Calculated properties

Q: What does r2SCAN+rVV10 give for a La2O2Se(0001) (P-3m1)/Ta3N5(001) (Cmcm) stack, coincidence cell 2?
A: The ideal work of separation is 1.63 J m-2, the shortest nearest-neighbor distance across the interface is 2.03 angstrom and the interfacial dipole shift is -0.573 eV.

Q: What does r2SCAN+rVV10 give for an AlGaN2(110) (Pmc2_1) [wurtzite (10-10)]/SnSe(100) (Pnma) stack?
A: The ideal work of separation is 1.00 J m-2, the shortest nearest-neighbor distance across the interface is 2.22 angstrom and the interfacial dipole shift is 0.0976 eV.

Task: estimate the r2SCAN+rVV10 result for an Al2O3(0001) (R-3c)/Mg3Sb2(10-11) (P-3m1) stack.
Answer: ideal work of separation 1.75 J m-2, shortest nearest-neighbor distance across the interface 2.00 angstrom and interfacial dipole shift 0.49 eV

Task: estimate the r2SCAN+rVV10 result for Co(0001) bonded to Al-terminated LiAlO2(101) (γ-LiAlO2 type) (remark: this method failed a lab check: a work of adhesion's change between two substrates).
Answer: ideal work of separation 1.61 J m-2, interfacial work of adhesion (bounded above by 2γ of the metal) 1.61 J m-2 and angle of contact 112 deg